DFT results

| formula | space group | case | functional | remark | result |
|---|---|---|---|---|---|
| SrTa on an a-ZrO2 substrate | - | - | DFT-r2SCAN | a learned potential made the glass | separated-electrode WF 2.83 eV; rigid work of separation 3.25 J/m² |
| CrNbB4 | P6/mmm | - | DFT-r2SCAN | - | magnetization M 0.00 μ_B/atom |
| Y2Co2I | P63/mmc | (0001) surface | DFT-r2SCAN | - | workfunction 3.45 eV |
| Ru2HfSi | Fm-3m | holes | r2SCAN + spin-orbit coupling | The undoped crystal's own electrons and holes change the coefficient by 10 μV/K or more up to 10¹⁹ per cm³ at 600 K and up to 10¹⁹ at 900 K, and the second set's often at heavier doping and lower temperature too. Those values hang on the gap, and on giving electrons and holes the same relaxation time. HSE06 gives these bands a gap of 0.80 eV | thermoelectric power at 300 K and a carrier density of 1e+18 cm⁻³ 327 μV/K; thermoelectric power at 300 K and a carrier density of 1e+19 cm⁻³ 158 μV/K; thermoelectric power at 300 K and a carrier density of 1e+20 cm⁻³ 57 μV/K |
| RbMgCO3F | P-62m | - | DFT-r2SCAN | - | rms vibrational amplitude of oxygen in the c direction at 298 K 0.165 Å; root mean square atomic displacement (O, ⊥ c, 298 K) 0.152 Å; rms vibrational amplitude of fluorine in the c direction at 298 K 0.086 Å; root mean square atomic displacement (F, ⊥ c, 298 K) 0.149 Å |
| RbGe2SiP3 | Pmc2_1 | - | r2SCAN+rVV10 | - | P 3p electron count per atom (filled states) 3.7; occupied P 3p band center relative to the valence band maximum -3.01 eV |
| γ-yttrium disilicate | - | silicon-site arsenic (AsSi) | DFT-HSE06 | - | (-/+) defect level above the top of the valence band 3.91 eV; (-/+) defect level below the bottom of the conduction band 2.82 eV; (3-/-) defect level above the top of the valence band 5.89 eV; (3-/-) defect level below the bottom of the conduction band 0.84 eV |
| Mg2CaSrF8 | I-4 | - | DFT-r2SCAN | without LO-TO splitting | top zone-centre optical mode 521 cm⁻¹ |
| hafnium(IV) nitride | C2/m | -2.25% equibiaxial strain in (001) | PET-OMat-S (machine-learned potential) | - | total energy per atom referenced to zero strain 17.00 meV atom⁻¹; average in-plane normal stress (+ tensile, − compressive) -9.412 GPa |
| F-43m ZnS(110) deposited on Pnnm OsSb2(110) | - | - | r2SCAN+rVV10 | - | interfacial work of separation 0.58 J/m²; d_min (film–substrate) 2.62 Å; interface dipole (ID) 0.44 eV |
| Au3Ag4Pd2 | C2/m | - | DFT-r2SCAN | - | PDOS(EF) of palladium 4d orbitals per eV per atom of Pd 0.28; PDOS(EF) of silver 4d orbitals per eV per atom of Ag 0.044; PDOS(EF) of gold 5d orbitals per eV per atom of Au 0.074 |
| ScPd6Ga | Cmmm | - | DFT-r2SCAN | - | G 37.0 GPa; Young modulus 103 GPa; Poisson ratio (ν) 0.39; volumetric mass density 10.3 g/cm3; B 161 GPa; elastic anisotropy (universal index) 12 |
| SnAg2KF8 | P2/m | - | DFT-r2SCAN | - | K 3p electron count per atom (filled states) 6.0; occupied K 3p band center relative to the valence band maximum -10.78 eV; Ag 4d electron count per atom (filled states) 9.6; occupied Ag 4d band center relative to the valence band maximum -1.58 eV; Sn 5s electron count per atom (filled states) 0.5; occupied Sn 5s band center relative to the valence band maximum -7.60 eV |
| Zn4Ni15Cr | P4/mmm | - | DFT-r2SCAN | - | magnetization 0.21 T; spin polarization at the Fermi level -66 % |
| Cu2HgSiSeS2Te | Cm | +3% uniaxial strain along [001] | DFT-HSE06 | - | computed VBM–CBM gap 1.15 eV |
| SnP2S6 | R3 | - | r2SCAN+rVV10 and r2SCAN | - | effective e33 along the optimum direction 0.09 C/m2; maximum longitudinal piezoelectric strain constant 1.1 pC/N; largest shear component of the piezoelectric strain tensor 9.5 pC/N; magnitude of the hydrostatic piezoelectric coefficient dh 0.5 pC/N; largest longitudinal piezoelectric voltage constant 14.4 mV m/N; square of the maximum thickness-mode electromechanical coupling factor 0.1 % |
| NbNi2BO6 | Pnma | - | r2SCAN+U | - | energy above the convex hull 0.0 meV atom⁻¹; volumetric mass density 5.38 g/cm3 |
| Sn6PtSr2(10-10) surface | P-3m1 | d_slab = 11.6 Å | DFT (LDA) | doubtful | D(E) averaged from about 0.2 eV below to about 0.2 eV above EF 0.417 states/eV per atom |
| Ga4InPd3La2 | P-4m2 | - | DFT-r2SCAN | - | average atomic basin volume of lanthanum from Bader analysis 22.5 Å³; average atomic basin volume of palladium from Bader analysis 22.6 Å³; average atomic basin volume of indium from Bader analysis 21.8 Å³; average atomic basin volume of gallium from Bader analysis 17.4 Å³ |
| Ag2BeGeTe4 | I-4 | temperature: 900, bands: hse06, carriers: holes, doping: 19 | perturbation theory (r2SCAN) | - | ε∞ used in AMSET 11.3 |
| PaInLi2Br8 | P2/m | - | r2SCAN+rVV10 shifted to the HSE06 gap | - | refractive index for 589 nm light polarised parallel to the b-axis 2.12; refractive index for 589 nm light polarised at an angle of 37° to the a-axis 2.00; refractive index n for 589 nm light polarised at 45° to the c axis 2.03 |
| BaSi7N10 | Pc | nitrogen-site oxygen (ON), crystallographic site 2a located at 0.22, 0.16, 0.34 | r2SCAN with HSE06 band edges | - | ZPL for capture of a valence-band hole (initial charge state -1) 4.15 eV; reorganisation energy λ for hole capture by a centre of charge -1 1.65 eV; average phonon energy for hole capture in charge state -1 61 meV; HR factor S, lower limit (h⁺ capture, charge state -1) 27.1; classical nonradiative hole-trapping barrier (defect charge -1 before capture) 0.95 eV; peak photon energy emitted if hole capture by the -1 charge state is radiative 2.50 eV |
| TiHfN | Pmn2_1 | - | r2SCAN with the coupling to phonons | - | electronic specific heat coefficient γ calculated with r2SCAN 4.61 mJ/(mol K²) |
| RuPSe | P21/c | - | rev-vdW-DF2 | - | frequency of the lowest Γ-point optical mode (negative values denote imaginary frequencies) 131.8 cm⁻¹ |